First-principles data

LiScS2 (R-3m, #166); r2SCAN meta-GGA; unit cell volume (hexagonal axes): 215.0 Å³; number of formula units Z: 3
Ir2PdAl3 (P4/mmm, #123); r2SCAN meta-GGA; unit cell volume: 82.38 Å³; number of formula units Z: 1; volume per atom: 13.73 Å³
W6NiGa (Pm-3, #200); r²SCAN+rVV10; unit cell volume: 119.5 Å³; number of atoms in the cell: 8
Ca2BN5 (R-3m, #166); GGA-PBE; unit cell volume (hexagonal axes, Z = 3): 379.0 Å³
MgLa2FeSe3S3 (R3, #146); MACE-MPA-0 (machine-learned potential); unit cell volume (hexagonal axes): 672.3 Å³; number of atoms in the cell: 30
InAlO3 (Pm-3m); GGA-PBEsol; unit cell volume (Z = 1): 49.73 Å³; volume per atom: 9.945 Å³
GeBi2Se4 (Cm, #8); r²SCAN+rVV10; unit cell volume (Z = 2): 382.6 Å³; volume per atom: 27.33 Å³
HfZrNb2O8 (Amm2); GGA-PBEsol; unit cell volume: 254.5 Å³; number of formula units Z: 2; volume per atom: 10.60 Å³
KGeB3 (R-3m, #166); r2SCAN meta-GGA; unit cell volume (hexagonal axes): 402.9 Å³; number of formula units Z: 6
MnScHf2O5N (P31m, #157); r²SCAN+U; unit cell volume (Z = 3): 369.3 Å³; volume per atom: 12.31 Å³
RhOsS3 (R32, #155); r2SCAN meta-GGA; unit cell volume (hexagonal axes): 490.2 Å³; number of atoms in the cell: 30; volume per atom: 16.34 Å³
KLaSn2O6 (Imm2); HSE06 hybrid DFT; unit cell volume (Z = 2): 265.0 Å³
InAlGa2P3Sb (Pm, #6); r2SCAN meta-GGA; unit cell volume: 380.0 Å³; number of formula units Z: 2
Hf5ZrSn2Ge (Amm2, #38); GGA-PBEsol; unit cell volume: 373.7 Å³; number of formula units Z: 2; volume per atom: 20.76 Å³
Nb13Pd3 (Amm2, #38); r2SCAN meta-GGA; unit cell volume (Z = 2): 558.1 Å³
HfSnS2Se2 (Cm, #8); rVV10; unit cell volume: 301.9 Å³; number of formula units Z: 2
Ta2AuN (P-3m1, #164); r2SCAN meta-GGA; unit cell volume (Z = 2): 116.5 Å³; volume per atom: 14.56 Å³
Ba2ZnMoO6 (Fm-3m, #225); GGA-PBE; unit cell volume (40 atoms): 548.2 Å³
barium titanate (C222_1, #20); PET-OMat-S (machine-learned potential); unit cell volume: 828.6 Å³; number of atoms in the cell: 60
Y3Cu4ScW8O32 (C2, #5); HSE06 hybrid DFT; unit cell volume (Z = 2): 1171 Å³
Co4GeSi3 (P2_1, #4); SevenNet-l3i5 (machine-learned potential); unit cell volume: 192.8 Å³; number of formula units Z: 2; volume per atom: 12.05 Å³
GaAl2P3 (P3m1); GGA-PBEsol; unit cell volume (6 atoms): 122.1 Å³
CsCl-type nickel monoaluminide; MEAM (force field); unit cell volume (Z = 1): 23.81 Å³
RuSi2 (Fm-3m, #225); GGA-PBE; unit cell volume: 183.9 Å³; number of formula units Z: 4